* GeH (space group P42/mmc): DFT-PBE unit cell volume 48.97 Å³, number of atoms in the cell 4
* Se<sub>8</sub>S<sub>2</sub>Cl<sub>4</sub> (space group P1): r²SCAN+rVV10 unit cell volume (Z = 1) 390.2 Å³
* ordered Ni<sub>5</sub>SiSe<sub>0.5</sub>S<sub>1.5</sub> (space group Amm2): rev-vdW-DF2 unit cell volume 428.6 Å³, number of atoms in the cell 32
* CaSn<sub>2</sub>Sb<sub>2</sub> (calcium tin antimonide) (space group P-3m1): PET-OMat-S (machine-learned potential) unit cell volume 160.7 Å³, number of atoms in the cell 5
* TiZrV<sub>2</sub>Si<sub>2</sub> (titanium zirconium vanadium silicide) (space group I4mm): r²SCAN+SOC unit cell volume 184.9 Å³, number of formula units Z 2, volume per atom 15.41 Å³
* Sm-Re-Co compound SmReCo (space group Imma): DFT-r2SCAN unit cell volume (12 atoms) 213.2 Å³
* Zr2CO (space group R-3m): DFT-PBE unit cell volume (hexagonal axes, Z = 3) 152.7 Å³
* Ti-Mn compound TiMn<sub>2</sub> (space group P6<sub>3</sub>/mmc): SCAN unit cell volume 164.5 Å³, number of formula units Z 4
* ScPdSn (space group F-43m): DFT (LDA) unit cell volume (12 atoms) 245.4 Å³
* Ta-Co-Cu-Al compound Ta<sub>2</sub>CoCuAl<sub>4</sub> (space group R-3m): DFT-PBEsol unit cell volume (hexagonal axes, 24 atoms) 347.2 Å³, volume per atom 14.47 Å³
* L21 Ru<sub>2</sub>CrSi: PET-OMat-S (machine-learned potential) (remark: not the ground state) unit cell volume 207.0 Å³, number of atoms in the cell 16, volume per atom 12.94 Å³
* Zn-Cu-Ag compound Zn<sub>2</sub>CuAg (space group Imma): SevenNet-0 (machine-learned potential) unit cell volume 237.6 Å³, number of formula units Z 4
* Sr<sub>4</sub>Zn<sub>2</sub>Sn<sub>3</sub>N<sub>8</sub> (strontium zinc tin nitride) (space group P-3m1): DFT-r2SCAN unit cell volume (17 atoms) 240.2 Å³, volume per atom 14.13 Å³
* LiCuSn2TeSe2 (space group R3m): DFT-HSE06 unit cell volume (hexagonal axes) 513.4 Å³, number of formula units Z 3, volume per atom 24.45 Å³
* skutterudite Fe<sub>4</sub>CeP<sub>12</sub>: PBE+U unit cell volume 473.3 Å³, number of formula units Z 2
* YScAlN3 (space group Amm2): PET-OMat-S (machine-learned potential) unit cell volume (Z = 4) 291.6 Å³